DFT results

With DFT-r2SCAN, we obtain for MgBaC2O6 (space group R-3m, No. 166) a unit cell volume (hexagonal axes, 30 atoms) of 362.6 Å³ and a volume per atom of 12.09 Å³.
With DFT-r2SCAN, we obtain for SnTiCaSrO6 (space group Pmmm, No. 47) a unit cell volume (10 atoms) of 124.9 Å³ and a volume per atom of 12.49 Å³.
With OFR2, we obtain for CuAgFrPo2 (space group I-4m2, No. 119) a unit cell volume (10 atoms) of 322.3 Å³.
Calculations on the indium gallium selenide InGaSe2 (space group P-3m1, No. 164) with PBE+D3(BJ) yield a unit cell volume of 215.4 Å³ and a number of formula units Z of 2.
Calculations on TaPt3 (space group Pmmn) with DFT-r2SCAN yield a unit cell volume of 124.7 Å³ and a number of formula units Z of 2.
Calculations on Ni4Al (space group I4/m) with PET-OMat-S (machine-learned potential) yield a unit cell volume (10 atoms) of 111.6 Å³.
Calculations on the Ta-Ag-Au compound Ta3Ag2Au (space group C2/m, No. 12) with PET-OMat-S (machine-learned potential) yield a unit cell volume of 211.0 Å³ and a number of atoms in the cell of 12.
Calculations on the zinc hafnium sulfide ZnHf2S4 (space group P-3m1, No. 164) with DFT-r2SCAN yield a unit cell volume (Z = 2) of 288.0 Å³ and a volume per atom of 20.57 Å³.
Calculations on the barium lead telluride BaPb4Te5 (space group Immm, No. 71) with DFT-PBEsol yield a unit cell volume (Z = 2) of 702.8 Å³.
With DFT-r2SCAN, we obtain for SmMgSb (space group I4/mmm) a unit cell volume of 311.3 Å³, a number of formula units Z of 4 and a volume per atom of 25.94 Å³.
With DFT-PBE, we obtain for RhIr3O8 (space group Cmmm) a unit cell volume of 259.4 Å³ and a number of atoms in the cell of 24.
Calculations on the yttrium platinum bismuth antimonide Y2Pt2BiSb (space group R3m, No. 160) with DFT-PBEsol yield a unit cell volume (hexagonal axes) of 428.3 Å³ and a number of atoms in the cell of 18.
With DFT-r2SCAN, we obtain for the cesium lithium indium bromide CsLiIn2Br6 (space group F-43m, No. 216) a unit cell volume (40 atoms) of 1264 Å³.
With r²SCAN+rVV10, we obtain for (C2H6OS)(CHBr3) (space group Cc, No. 9) a unit cell volume (60 atoms) of 855.0 Å³.
Calculations on SnCd2SiP4 (space group I-4, No. 82) with DFT-PBEsol yield a unit cell volume of 366.6 Å³, a number of atoms in the cell of 16 and a volume per atom of 22.91 Å³.
Calculations on Na2H2SeS (space group Pmc21, No. 26) with DFT-r2SCAN yield a unit cell volume of 283.0 Å³ and a number of formula units Z of 2.